DFT results

1. Mg2Pb2SnSe5 (I4/mmm), at 8 GPa: HSE06 calculated electronic band gap 0.19 eV
2. Sc2InN3 (Immm), +2% uniaxial strain along [100]: r²SCANh calculated electronic band gap 2.22 eV
3. (001)-oriented CoHfSi surface (Pnma, orthorhombic), d_slab = 10.5 Å: r²SCAN calculated electronic band gap 0.00 eV
4. Au₅Rh₃Ba₁₆ (Cm, monoclinic): r²SCAN calculated electronic band gap 0.00 eV
5. K₄P₂O₆·4H₂O (Cc, monoclinic): HSE06 calculated electronic band gap 6.15 eV
6. RhLiRbF₆ (P312, trigonal): HSE06 calculated electronic band gap 2.27 eV
7. SbAsTe₃ (C2/m, monoclinic): HSE06 with spin-orbit coupling calculated electronic band gap 0.35 eV
8. sulvanite NbCu₃Te₄: GW (G0W0 from r²SCAN) calculated electronic band gap 1.51 eV
9. GaBAs₂ (R3m, rhombohedral), +1% biaxial (101̄0) strain at constant perpendicular cell length: GLLB-SC calculated electronic band gap 0.47 eV
10. NpUBa₂S₆ (P2₁/c, monoclinic): r²SCAN+rVV10 calculated electronic band gap 0.29 eV
11. BaSbAsO₆ (P3̄1m, trigonal): HSE06 calculated electronic band gap 4.55 eV
12. Nb₃TiGe₂Sn₂ (P3m1, trigonal): HSE06 calculated electronic band gap 0.00 eV
13. Sn₃Pb₃S₄Se₂ (C2/m, monoclinic): HSE06 calculated electronic band gap 0.00 eV
14. Sn₄GeS₆ (Cc, monoclinic): HSE06 calculated electronic band gap 1.74 eV
15. AlIn₂P₂As (P3m1, trigonal): WC calculated electronic band gap 0.82 eV
16. RuGa2 (Fddd), +1.5% biaxial strain in the (001) plane: CAM-B3LYP calculated electronic band gap 2.84 eV [experiment: unstrained RuGa2 (Fddd): band gap 0.42 eV]